Computed values

At the r2SCAN+SOC level, tetragonal ordered Ca2Cu4Sn0.5Ge0.5As3 (space group I-42m, No. 121) shows a computed energy gap of 0.00 eV.